Calculated properties

According to r2SCAN+rVV10, Sr2Ag2BiP (space group P3m1, No. 156) has an elastic modulus c11 of 114 GPa, an elastic modulus c12 of 49.5 GPa, an elastic modulus c13 of 22.0 GPa, an elastic modulus c33 of 59.6 GPa, an elastic modulus c44 of 27.4 GPa and an elastic modulus c14 of 1.9 GPa.